Simulation summary

According to DFT (r2SCAN), tetragonal TlAlPAs (#115) has a unit cell volume (Z = 2) of 199.8 Å³. According to DFT (PBEsol), hexagonal CaPt2Al (#194) has a unit cell volume (8 atoms) of 149.4 Å³. At the DFT (r2SCAN) level, tetragonal WNb6Pd (#139) shows a unit cell volume (Z = 2) of 277.6 Å³. At the DFT (PBEsol) level, calcite-type MgCO3 shows a unit cell volume (hexagonal axes) of 278.5 Å³ and a number of atoms in the cell of 30. At the hybrid DFT (HSE06) level, orthorhombic Mn5Fe (#65) shows a unit cell volume of 197.5 Å³ and a number of formula units Z of 2. At the MACE-MPA-0 (machine-learned potential) level, MnP-type PdSi (Pnma) shows a unit cell volume of 117.7 Å³ and a number of formula units Z of 4. According to DFT (r2SCAN), tetragonal CaAs2S2F4 (#139) has a unit cell volume (18 atoms) of 252.7 Å³. At the DFT (r2SCAN) level, cubic diamond (C) shows a unit cell volume (8 atoms) of 45.21 Å³. At the hybrid DFT (HSE06) level, hexagonal Hf5TiTe6 (#189) shows a unit cell volume of 274.3 Å³, a number of atoms in the cell of 12 and a volume per atom of 22.85 Å³. According to r²SCAN+D4, rhombohedral HfMo6S14Br6Cl6 (#166) has a unit cell volume (hexagonal axes) of 2539 Å³ and a number of formula units Z of 3. At the r²SCAN+rVV10 level, orthorhombic CoTiW2S6 (#63) shows a unit cell volume (120 atoms) of 1952 Å³. At the PET-MAD-S 1.6 (machine-learned potential) level, orthorhombic LaYGe3 (#63) shows a unit cell volume of 468.3 Å³ and a number of formula units Z of 4.